First-principles data

Calculations on KNO2 (Cm) with r²SCAN yield a piezoelectric stress coefficient e_33 maximized over crystal orientation of 0.18 C/m2, a highest thickness coupling coefficient k_t² of 4.5 % and a highest transverse thin-film piezoelectric coefficient e_31,f of 0.29 C/m2.
Calculations on MnIn2Se2S2 (C2) with r2SCAN+rVV10 and PBEsol+U yield a piezoelectric stress coefficient e_33 maximized over crystal orientation of 0.30 C/m2, a longitudinal piezoelectric d constant maximised over direction of 5.5 pC/N, a maximum shear piezoelectric charge constant of 10.8 pC/N, a hydrostatic piezoelectric strain coefficient (magnitude) of 0.0 pC/N, a largest longitudinal open-circuit electric field per unit uniaxial stress of 61.5 mV m/N and a highest thickness coupling coefficient k_t² of 1.4 %.
With r2SCAN and HSE06, we obtain for Ca4GdO(BO3)3 (Cm) a piezoelectric stress coefficient e_33 maximized over crystal orientation of 0.92 C/m2, a longitudinal piezoelectric d constant maximised over direction of 7.9 pC/N, a maximum shear piezoelectric charge constant of 14.4 pC/N, a hydrostatic piezoelectric strain coefficient (magnitude) of 2.9 pC/N, a largest longitudinal open-circuit electric field per unit uniaxial stress of 75.0 mV m/N and a highest thickness coupling coefficient k_t² of 4.7 %.
With PBEsol+U, we obtain for InRh5S8 (F-43m) a piezoelectric stress coefficient e_33 maximized over crystal orientation of 0.15 C/m2, a longitudinal piezoelectric d constant maximised over direction of 1.9 pC/N, a maximum shear piezoelectric charge constant of 3.4 pC/N, a hydrostatic piezoelectric strain coefficient (magnitude) of 0.0 pC/N, a largest longitudinal open-circuit electric field per unit uniaxial stress of 12.8 mV m/N and a highest thickness coupling coefficient k_t² of 0.1 %.
Calculations on La3CuSnS7 (P6_3) with r²SCAN yield a piezoelectric stress coefficient e_33 maximized over crystal orientation of 1.48 C/m2, a longitudinal piezoelectric d constant maximised over direction of 64.3 pC/N, a maximum shear piezoelectric charge constant of 69.1 pC/N, a hydrostatic piezoelectric strain coefficient (magnitude) of 15.5 pC/N, a largest longitudinal open-circuit electric field per unit uniaxial stress of 225 mV m/N and a highest thickness coupling coefficient k_t² of 17.8 %.
With r²SCAN, we obtain for SrAl4O7 (Pmn2_1) a piezoelectric stress coefficient e_33 maximized over crystal orientation of 1.83 C/m2, a longitudinal piezoelectric d constant maximised over direction of 17.9 pC/N, a maximum shear piezoelectric charge constant of 26.1 pC/N, a hydrostatic piezoelectric strain coefficient (magnitude) of 15.1 pC/N, a largest longitudinal open-circuit electric field per unit uniaxial stress of 137 mV m/N and a highest thickness coupling coefficient k_t² of 24.9 %.
Calculations on Cu2ZnSiSe2S2 (C2) with r²SCAN yield a piezoelectric stress coefficient e_33 maximized over crystal orientation of 0.06 C/m2, a longitudinal piezoelectric d constant maximised over direction of 0.7 pC/N, a maximum shear piezoelectric charge constant of 1.6 pC/N, a hydrostatic piezoelectric strain coefficient (magnitude) of 0.2 pC/N, a largest longitudinal open-circuit electric field per unit uniaxial stress of 8.1 mV m/N and a highest thickness coupling coefficient k_t² of 0.0 %.
With r2SCAN+rVV10 and r2SCAN, we obtain for Au2In2Se3S (C2) a piezoelectric stress coefficient e_33 maximized over crystal orientation of 0.21 C/m2, a longitudinal piezoelectric d constant maximised over direction of 8.0 pC/N, a maximum shear piezoelectric charge constant of 15.2 pC/N, a hydrostatic piezoelectric strain coefficient (magnitude) of 1.1 pC/N, a largest longitudinal open-circuit electric field per unit uniaxial stress of 81.9 mV m/N and a highest thickness coupling coefficient k_t² of 0.9 %.
With r²SCAN, we obtain for YBiCu2O2Se2 (P4mm) a piezoelectric stress coefficient e_33 maximized over crystal orientation of 0.57 C/m2, a longitudinal piezoelectric d constant maximised over direction of 11.0 pC/N, a maximum shear piezoelectric charge constant of 28.6 pC/N, a hydrostatic piezoelectric strain coefficient (magnitude) of 0.4 pC/N, a largest longitudinal open-circuit electric field per unit uniaxial stress of 32.7 mV m/N and a highest thickness coupling coefficient k_t² of 0.7 %.